According to r²SCAN, SrCa2Pd7Pt2 (R-3m) has a plasma energy ħω_p of 2.98 eV, a v_F,rms of 2.77 ×10⁵ m/s, a ρ_0λ product of 18.3 ×10⁻¹⁶ Ω m², a ħω_p,min of 2.79 eV, a plasma frequency along the direction where it is highest of 3.06 eV and a figure of merit ρλ along the optimal transport axis of 17.3 ×10⁻¹⁶ Ω m².